r2SCAN+U+rVV10 run on CoAl2Br8 (C2/m) finished: total moment μ_tot = 0.00 μB per formula unit
r2SCAN+rVV10 run on TlCeHgSe3 (Cmcm) finished: total moment μ_tot = 0.00 μB per formula unit
DFT-r2SCAN run on Lu2CrTh3O12 (P-42m) finished: total moment μ_tot = 0.00 μB per formula unit
DFT-r2SCAN run on Cs3NiO2 (P42/mnm) (remark: the magnetic order is undecided) finished: total moment μ_tot = 1.00 μB per formula unit
r2SCAN+rVV10 run on Li4Ta2O5 (Pmma) finished: total moment μ_tot = 0.00 μB per formula unit
HSE06+D3 run on B3As2P (Imm2) finished: total moment μ_tot = 0.00 μB per formula unit
DFT-r2SCAN run on LaBe2B2 (I4/mmm) finished: total moment μ_tot = 0.00 μB per formula unit
DFT-r2SCAN run on Co4AuSe8 (F-43m) finished: total moment μ_tot = 0.00 μB per formula unit
DFT-PBE run on La4Al3FeO12 (Im-3m) (remark: doubtful; another spin order may be lower) finished: total moment μ_tot = 1.0 μB per formula unit
r2SCANh run on Lu2MgTiO6 (Pmc21) finished: total moment μ_tot = 0.00 μB per formula unit
DFT-HSE06 run on calcium zirconate (CaZrO3) (R3c) finished: total moment μ_tot = 0.00 μB per formula unit
DFT-r2SCAN run on LuMg3 (P4/nmm) (remark: the magnetic order is undecided) finished: total moment μ_tot = 0.27 μB per formula unit
r2SCAN+U+rVV10 run on KV3Si6O17 (C2/m) finished: total moment μ_tot = 0.00 μB per formula unit
r2SCAN+rVV10 run on Ra3Bi2O (Cmcm) finished: total moment μ_tot = 0.00 μB per formula unit
r2SCAN+rVV10 run on potassium hexachloroniobate(V) (KNbCl6) (F-43m) finished: total moment μ_tot = 0.00 μB per formula unit
vdW-DF3-opt2 run on Ba2CuTeO6 (C2/m) (remark: in its own antiferromagnetic order) finished: total moment μ_tot = 0.00 μB per formula unit
DFT-PBE run on BaDy2NiO5 (Immm) (remark: 4f moments left out) finished: total moment μ_tot = 0.00 μB per formula unit
HISS run on manganese monogermanide (MnGe) (P6/mmm) finished: total moment μ_tot = 3.99 μB per formula unit
HISS run on Ni4Au2Cu2Ag (Cm) (remark: another spin order may be lower) finished: total moment μ_tot = 3.79 μB per formula unit
DFT-r2SCAN run on Ba2LaCo3O7 (P1) (remark: another spin order may be lower) finished: total moment μ_tot = 8.00 μB per formula unit
r2SCAN+rVV10 run on TaNF2 (P4/nmm) finished: total moment μ_tot = 0.00 μB per formula unit
r2SCAN+rVV10 run on Ag3PtSbTe4 (P21/c) finished: total moment μ_tot = 0.00 μB per formula unit
r2SCAN+rVV10 run on Mg2TaN2 (R-3m) finished: total moment μ_tot = 0.00 μB per formula unit
DFT-r2SCAN run on KNb4O6 (P4/mmm) finished: total moment μ_tot = 0.00 μB per formula unit